Simulation summary

DFT-r2SCAN gives Hf6NiRu5 (space group Immm, #71) a mean atomic volume of 17 Å^3/atom.